Calculated properties

Within r2SCAN meta-GGA, Hf2NiC in Cmcm, No. 63 is found to have a Hf–C nearest-neighbor distance of 2.24 Å and a shortest Ni–Ni bond length of 2.39 Å.